| Crystal | Space group | Case | Theory | Result |
|---|---|---|---|---|
| Au6LiAg | Cmmm | +1.5% uniaxial strain parallel to [010] | BEEF-vdW | volume 18.1 Å³ per atom |
| Rb4PdO2 | R-3m | - | r2SCAN+rVV10 | energy above the ground-state hull 54 meV atom⁻¹; atomization energy per atom 2.83 eV per atom; ρ 4.77 g/cm³ |
| Ti6Zn7 | R-3m | - | r²SCAN | heat of formation -0.25 eV per atom |
| ScAsS4 | P-1 | - | r2SCAN+rVV10 | G 15 GPa; E-modulus 37 GPa |
| K3ScP2 | Ibam | for T = 300 K | r2SCAN+rVV10 | cutoff frequency for 50% of the phonon heat transport 41 1/cm; cutoff frequency for 90% of the phonon heat transport 174 1/cm |
| tetragonal SrSnO3 | I4/mcm | - | revM06 | lowest photon energy hν with α ≥ 10 μm⁻¹ 6.593 eV; reflectance at 589 nm 7.802 %; refractive index at 589 nm 1.775; optical extinction coefficient at a wavelength of 589 nm 0.000; refractive index at 193 nm 2.110; optical extinction coefficient at a wavelength of 193 nm 0.092 |
| Hf2PdAl3 | P63/mmc | - | r²SCAN | volume 16.9 Å³ per atom |
| Im-3m Ta(110) on P63/mmc Zr3Al3C5(0001) | - | - | r2SCAN+rVV10 | interface separation energy 3.29 J/m2; closest atomic contact across the interface 2.69 Å; ΔΦ (Ta relative to Zr3Al3C5) 2.05 eV |
| FePd3Sb8 | R-3 | - | r²SCAN | Fe 3d PDOS per atom integrated over occupied states 6.7; occupied Fe 3d band center relative to the Fermi level -2.62 eV; Pd 4d PDOS per atom integrated over occupied states 9.2; occupied Pd 4d band center relative to the Fermi level -3.73 eV; Sb 5s PDOS per atom integrated over occupied states 1.7; occupied Sb 5s band center relative to the Fermi level -9.21 eV |
| Zr3VS8 | R-3m | - | r2SCAN+rVV10 | hydrostatic bulk modulus 28.5 GPa |
| Sc4TeSe3 | Pmmm | - | r²SCAN | calculated energy gap 0.00 eV |
| Sc5PdPt4 | P4/mmm | - | r²SCAN | ρλ product along the least favorable axis 10.3 ×10⁻¹⁶ Ω m² |
| Ti5CO2N2 | R-3m | - | r²SCAN | volume-normalized absorption cross section of a small nanosphere in water (400–700 nm) 47 μm²/μm³; volume-normalized absorption cross section of a small nanosphere in water (700–1350 nm) 2.8 μm²/μm³ |
| MgHgSe2 | P3m1 | - | r2SCAN+rVV10 | conduction-band effective mass 0.09 m_e |
| V2Ni2Rh | C2/m | - | r²SCAN | absolute value of eQV_zz/h at the nickel nucleus 5.96 MHz; highest-frequency Ni NQR line 2.98 MHz; EFG V_zz (Rh) -7.36 ×10²¹ V/m²; EFG asymmetry parameter η at the Rh site 0.10 |
| PuZrF7 | P21 | - | r²SCAN | heat of formation -4.06 eV per atom |